First-principles data

Calculations on C8H12Cu2O8P2 (space group P21/c) with HSE06 yield a largest absolute integrated magnetization in any Cu atomic sphere of 0.77 μB.
Calculations on Cd2OS (space group I-42d) with r2SCAN (remark: without LO-TO splitting) yield a highest phonon wavenumber at q = 0 (without LO–TO splitting) of 436 cm-1.
With r2SCAN, we obtain for Y2Zn4HfO4S5 (space group P-4m2) a calculated density of 5.24 g/cm^3, an energy relative to competing phases of 74 meV/atom and a crystal binding energy relative to isolated atoms of 5.14 eV per atom.
With rVV10, we obtain for a 2D form of NbNi2Te2Se (space group P21/m) (2 layers) a cleaving energy of 0.5 J/m2.
Calculations on Rh3Pd2B2 (space group C2/m) with r2SCAN yield a ρλ along the worst axis of 17.0 ×10⁻¹⁶ Ω m² and a current spin polarization of 5 %.
Calculations on NaCdP (space group Pnma) with r2SCAN+SOC yield a hole-band spin splitting of 0.00 meV, a k-linear spin-splitting coefficient of the valence band of 0.00 eV Å, a conduction-band spin splitting of 0.00 meV and a coefficient α of the linear-in-k spin splitting in the conduction band of 0.00 eV Å.
With PBEsol, we obtain for SrCu2Ga3 (space group P6/mmm) (on the lattice of SrPd2Ga3) a c-axis resistivity scaling figure of merit (ρ_0λ) of 12.78 10⁻¹⁶ Ω m².
Calculations on Hf0.5Lu0.38Al0.12O0.7N0.7 glass with r2SCAN+rVV10 (remark: a learned potential made the glass) yield a mass density (ρ) of 9.201 g/cm^3, a tensile modulus of 139 GPa, a cation coordination number (mean) of 5.53, a bond length averaged over all bonds of 2.164 Å and a per-atom formation energy of -2.63 eV per atom.